Simulation summary

Compound	Symmetry	System	Functional	Result
ZnxMg1−xSe (x = 0.75)/germanium heterojunction on GaAs(110)	-	-	HSE06 + spin-orbit coupling	valence band offset Ev(Zn0.75Mg0.25Se) − Ev(Ge) -1.71 eV; calculated bandgap of Zn0.75Mg0.25Se 2.55 eV; calculated bandgap of Ge 0.711 eV
AuAg8	I4/mmm	+0.5% biaxial strain in the (001) plane	r2SCAN	strain component in the direction normal to (001) -0.737 %
MgZnNI	Pnma	-	r2SCAN	average second-order on-site IFC of Mg atoms 112 N/m; average second-order on-site IFC of Zn atoms 194 N/m; average second-order on-site IFC of N atoms 261 N/m; average second-order on-site IFC of I atoms 52 N/m
NdKGeS4	P2_1	-	r2SCAN+rVV10	number of electrons in occupied 3p states per K atom 6.0; barycentre of the filled part of the K 3p band referenced to the valence band edge Ev -12.78 eV; number of electrons in occupied 5d states per Nd atom 1.7; number of electrons in occupied 4s states per Ge atom 1.1; barycentre of the filled part of the Ge 4s band referenced to the valence band edge Ev -9.76 eV; number of electrons in occupied 4p states per Ge atom 2.2